{"formula": "C6H10", "sg": "P-1, #2", "xc": "r2SCAN+rVV10", "electron mass (at 8° from b) [m_e]": 1.8, "electron mass (at 20° from c) [m_e]": 5.4, "electron mass (at 19° from the normal to the bc plane) [m_e]": 8.1}
{"formula": "La2AuIn3", "sg": "Pmm2", "xc": "DFT-r2SCAN", "plasma frequency [eV]": 3.48, "rms Fermi velocity [×10⁵ m/s]": 4.44, "resistivity times mean free path [×10⁻¹⁶ Ω m²]": 19.6, "lowest plasma frequency [eV]": 2.67, "highest plasma frequency [eV]": 4.47, "resistivity times mean free path along best axis [×10⁻¹⁶ Ω m²]": 11.4}
{"formula": "MAX-phase Ti2GeC", "xc": "PET-OMat-S (machine-learned potential)", "lowest optical phonon at the zone centre (negative if imaginary) [cm⁻¹]": 100.8}
{"formula": "NpOS", "sg": "P4/nmm", "xc": "DFT-r2SCAN", "elastic constant (C11) [GPa]": 248, "elastic constant (C12) [GPa]": 81.1, "elastic constant (C13) [GPa]": 96.3, "elastic constant (C33) [GPa]": 197, "elastic constant (C44) [GPa]": 68.6, "elastic constant (C66) [GPa]": 78.9}
{"formula": "Ti5V8", "sg": "R-3m, #166", "xc": "DFT-r2SCAN", "states at the Fermi level per eV per atom of its element (Ti 3d)": 1.21, "states at the Fermi level per eV per atom of its element (V 3d)": 1.14}
{"formula": "Ti6IrN", "sg": "P-1, #2", "xc": "DFT-r2SCAN", "elastic constant (C24) [GPa]": -18.9, "elastic constant (C25) [GPa]": 12.4, "elastic constant (C26) [GPa]": -5.5, "elastic constant (C34) [GPa]": 6.5, "elastic constant (C35) [GPa]": 11.0, "elastic constant (C36) [GPa]": 12.2}
{"formula": "Re3SnS4Te4", "sg": "R3m, #160", "case": "point defect P(S) (next to 3 Re), 1 in every 16 substituted", "xc": "vdW-DF2", "density of states within about 0.4 eV of the Fermi level [states/eV per atom]": 0.440}
{"formula": "KMnVCl6", "sg": "P312, #149", "xc": "r2SCAN+U+rVV10", "electron mass (in the ab plane) [m_e]": 3.6, "electron mass (along c) [m_e]": 13}
{"formula": "Rb2CuTaS4", "sg": "Fddd, #70", "xc": "DFT-HSE06", "electronic permittivity": 3.86, "refractive index": 1.97, "birefringence": 0.306, "reflectance below the gap": 0.106, "electronic polarisability [Å³ per formula unit]": 25.6}
{"formula": "YTiTaO6", "sg": "P2_1/c, #14", "xc": "DFT-r2SCAN", "static permittivity": 22, "observed": "YTiTaO6 (Pbcn): static permittivity = 22.1 (ceramic, at microwave frequency)"}
{"formula": "Ca2CuO2Br2", "sg": "I4/mmm, #139", "case": "T/K = 300", "xc": "r2SCAN+rVV10", "lattice thermal conductivity within one 100 nm grain (a) [W/(m K)]": 3.6, "lattice thermal conductivity within one 100 nm grain (b) [W/(m K)]": 3.6, "lattice thermal conductivity within one 100 nm grain (c) [W/(m K)]": 0.54}
{"formula": "BiGeTe3", "sg": "P-31m, #162", "case": "T/K = 300", "xc": "r2SCAN+rVV10", "lattice thermal conductivity [W/(m K)]": 2.0, "isotopically pure lattice thermal conductivity [W/(m K)]": 2.0, "lattice thermal conductivity in 100 nm grains [W/(m K)]": 1.3, "lattice thermal diffusivity [mm²/s]": 1.7, "isochoric heat capacity [MJ/(m³ K)]": 1.18, "heat capacity weighted anharmonic linewidth percent of frequency": 1.7}
{"formula": "LiTiPdTl", "sg": "F-43m, #216", "xc": "BEEF-vdW", "bulk modulus [GPa]": 93}
{"formula": "Rb2BaU2O7", "sg": "I4/mmm, #139", "xc": "r2SCAN+U", "remark": "has imaginary modes", "most imaginary phonon frequency [cm-1]": -29, "highest phonon frequency [cm-1]": 776, "highest longitudinal phonon frequency at gamma [cm-1]": 708}
{"formula": "K3SeO4H", "sg": "P-43m, #215", "xc": "SG4", "elastic constant C44 [GPa]": 15.90, "Poisson's ratio (Hill average)": 0.266, "longitudinal speed of sound in a polycrystal [km/s]": 4.135, "transverse speed of sound in a polycrystal [km/s]": 2.336, "elastic Debye temperature [K]": 286.7}
{"formula": "Ca3Cr2Ti3O12", "sg": "Ia-3d, #230", "xc": "r2SCAN+U", "magnetisation [T]": 0.072}
{"formula": "Ti3Pt4", "sg": "I4/mmm", "xc": "PET-OMat-S (machine-learned potential)", "remark": "without LO-TO splitting", "top optical phonon [cm-1]": 261}
{"formula": "BiCuSnS4", "sg": "Imma", "case": "electrons", "xc": "HSE06 + spin-orbit coupling", "Seebeck coefficient at 300 K (doping 1e+18 per cm³) [μV/K]": -307, "Seebeck coefficient at 300 K (doping 1e+19 per cm³) [μV/K]": -133, "Seebeck coefficient at 300 K (doping 1e+20 per cm³) [μV/K]": -55}
{"formula": "VWC", "sg": "P31m, #157", "case": "same cell size and shape as TiWC", "xc": "DFT-PBEsol", "density of states within about 0.2 eV of the Fermi level [states/eV per atom]": 0.578}
{"formula": "(GeO2)0.87(SiO2)0.13 glass", "xc": "r2SCAN+rVV10", "remark": "a learned potential made the glass", "electronic dielectric constant": 2.54, "static dielectric constant": 5.17}
{"formula": "MgTiN2", "sg": "R-3m, #166", "xc": "mBJ", "computed smallest direct gap [eV]": 2.126}
{"formula": "La2Mn2O3Te2", "sg": "I4/mmm, #139", "case": "-1.6% equibiaxial strain in (100)", "xc": "DFT-r2SCAN", "remark": "without LO-TO splitting", "top optical phonon [cm-1]": 438}
{"formula": "RuB", "sg": "Immm", "xc": "DFT-r2SCAN", "mean Bader charge (Ru) [e]": 0.09, "mean Bader charge (B) [e]": -0.09}
{"formula": "LiCdMoF6", "sg": "P-31c, #163", "xc": "r2SCAN+U", "hole mass (in the ab plane) [m_e]": 8.3, "hole mass (along c) [m_e]": 12}
{"formula": "Sr2SnN", "sg": "Cmcm, #63", "xc": "r2SCAN+rVV10", "computed band gap with spin-orbit coupling [eV]": 0.00}
{"formula": "CoZnGe", "sg": "P4/nmm", "xc": "DFT-r2SCAN", "resistivity times mean free path along worst axis [×10⁻¹⁶ Ω m²]": 12.0}
{"formula": "CoCr3Te8", "sg": "C2/m, #12", "xc": "r2SCAN+rVV10", "mean Bader basin volume (Co) [Å³]": 12.2, "mean Bader basin volume (Cr) [Å³]": 12.0, "mean Bader basin volume (Te) [Å³]": 31.8}
{"formula": "Sr2Ta2O7", "sg": "Cmc2_1, #36", "xc": "DFT-r2SCAN", "hole mass (along c) [m_e]": 1.4, "hole mass (along b) [m_e]": 3.8, "hole mass (along a) [m_e]": 24}
{"formula": "Ta2Ni3PdAu2", "sg": "I212121", "xc": "SevenNet-l3i5 (machine-learned potential)", "energy of formation [eV/atom]": -0.2}
{"formula": "Mg3ZnTe4", "sg": "P-43m, #215", "xc": "PET-OMAD-S (machine-learned potential)", "volume [Å³/atom]": 32}
{"formula": "SrFeCmO4", "sg": "I4mm, #107", "xc": "DFT-HSE06", "sizes of the largest moments within atomic spheres (Cm) [μB]": 6.41, "sizes of the largest moments within atomic spheres (Fe) [μB]": 3.90, "sizes of the largest moments within atomic spheres (O) [μB]": 0.10}
{"formula": "Ag2Au4In", "sg": "I4/mmm, #139", "xc": "DFT-r2SCAN", "electrons per atom (filled shells, Ag 4d)": 9.9, "band centre from the Fermi level (filled shells, Ag 4d) [eV]": -4.65, "electrons per atom (filled shells, Au 5d)": 9.8, "band centre from the Fermi level (filled shells, Au 5d) [eV]": -4.28, "electrons per atom (filled shells, In 5s)": 1.6, "band centre from the Fermi level (filled shells, In 5s) [eV]": -4.89}